DFT results

Crystal, Space group, Method, Remark, net moment m per formula unit [μ_B]
europium zinc hydride Eu2ZnH6, #164, DFT (r2SCAN), another spin order may be lower, 13.99
bismuth cobalt niobium oxide Bi3Co2NbO9, #7, r2SCAN+U, -, 0.00